Calculated properties

crystal	symmetry	system	theory	remark	specific surface energy [J m-2]
In3P2As (100) surface	C2	t_film = 6.3 Å	PBEsol+D3	doubtful: it includes the strain energy of another functional's geometry	0.86
Pt3InSn	R-3m	(0001) surface	r²SCAN	-	0.90
orthorhombic cesium tin bromide (101) surface	Pnma	-	r2SCAN+rVV10	-	0.20
Y7LaN8 (211) surface	Fm-3m	-	r²SCAN	-	2.25
Bi2Cs4O5 (11-1) surface	C2/m	-	r2SCAN+rVV10	-	0.28
ZnCa3 (010) surface	Cmcm	Ca termination above 2 Ca	r²SCAN	-	0.44
InAgSbS4 (103) surface	Imma	half a layer of Sb termination above 3 S	r²SCAN	-	0.31
CoRuTi2Si2 (100) surface	Pmn21	t_film = 7.6 Å	PBEsol	-	2.72